Cs$_{4}$CdFeF$_{8}$ (space group Cmmm, no. 65)
functional: HSE
unit-cell volume (28 atoms): 581.2 Å³

GaTeSe$_{2}$ (space group P1, no. 1)
functional: r2SCAN+rVV10
conventional cell volume: 238.6 Å³
number of formula units Z: 2

Ba$_{4}$SnGe$_{3}$O$_{12}$ (space group P1, no. 1)
functional: r²SCAN
unit cell volume: 347.9 Å³
number of formula units Z: 1
volume per atom: 17.39 Å³

WTiO4 (space group Pnc2)
functional: PET-OMAD-S (machine-learned potential)
unit cell volume (Z = 2): 128.7 Å³

MgNi$_{3}$O$_{4}$ (space group R$\bar{3}$m, no. 166)
functional: rigid-ion Morse (force field)
unit cell volume (hexagonal axes, Z = 3): 222.6 Å³

Ti5W (space group P-1)
functional: OFR2
volume of the unit cell (Z = 1): 99.58 Å³

LiCoAs (space group Pnma, no. 62)
functional: r²SCAN
unit cell volume (12 atoms): 162.2 Å³

SiO$_{2}$ (silica) (space group I$\bar{4}$2d, no. 122)
functional: DFT-LDA
unit-cell volume (Z = 4): 178.0 Å³

rock salt lithium iodide
functional: PET-OMAD-S (machine-learned potential)
volume of the conventional unit cell (8 atoms): 205.2 Å³

Cd$_{3}$PbSn$_{2}$S$_{6}$ (space group Pm, no. 6)
functional: HSE
cell volume V (12 atoms): 282.3 Å³
volume per atom: 23.53 Å³

TiPb$_{2}$C$_{3}$ (space group P3m1, no. 156)
functional: MACE-MPA-0 (machine-learned potential)
unit cell volume: 95.89 Å³
number of atoms in the cell: 6

K3AgC4N4 (space group R3c)
functional: PET-OMat-S (machine-learned potential)
cell volume (hexagonal axes): 1537 Å³
number of formula units Z: 6
volume per atom: 21.35 Å³